r2SCAN with HSE06 band edges gives an O-site vacancy in NaBa4Sb3O12 in Im-3m (Wyckoff position 12d at (0.25, 0, 0.5), chemical potential limit that minimizes the defect formation energy) a formation energy with Fermi level in mid gap of -0.05 eV.
r²SCAN predicts that BaYPd2In4 in Amm2 has a plasma frequency of 3.20 eV, a rms Fermi velocity of 4.66 ×10⁵ m/s, a resistivity times mean free path of 24.1 ×10⁻¹⁶ Ω m², a lowest plasma frequency of 2.95 eV, a highest plasma frequency of 3.43 eV and a resistivity times mean free path along best axis of 21.8 ×10⁻¹⁶ Ω m².